{"compound": "Fm3̄m Ca(100) grown on Cmce Bi₂TeO₆(010)", "method": "r2SCAN+rVV10", "remark": "this method failed a lab check: work of separation", "interface separation energy [J/m^2]": 3.33}
{"compound": "orthorhombic AsGa₂Rh₅", "space_group": "Pbam, No. 55", "method": "r²SCAN", "remark": "the crystal is unstable", "reaction energy for loss of solid Ga [eV per Ga atom]": 1.41}
{"compound": "tetragonal Al₂CaRu", "space_group": "P4/mmm, No. 123", "method": "PBEsol+DMFT", "max. long-lived d moment (PM state) [Bohr magnetons]": 0.060, "maximum equal-time d-shell moment [Bohr magnetons]": 1.369, "quasiparticle mass renormalization": 1.037}
{"compound": "tetragonal Au₅Cu₄Ga", "space_group": "P4/mmm, No. 123", "method": "r²SCAN", "CIE 1976 lightness": 87, "CIELAB red-green coordinate a*": 2, "yellowness (b*)": 15, "CIELAB chroma C*": 15}